First-principles data

crystal & symmetry & theory & CBM effective mass [m₀] \\
\hline
trigonal RbPbYCl$_{6}$ & P$\bar{3}$1c & r²SCAN+rVV10 & 3.20 \\
monoclinic KCo$_{2}$Cr$_{3}$S$_{8}$ & C2/m & r2SCAN & 3.60 \\
orthorhombic InWO$_{4}$ & Cmmm & r²SCAN+U & 1.50 \\
Ba2BiSbO6 & R-3 & HSE06 & 0.35 \\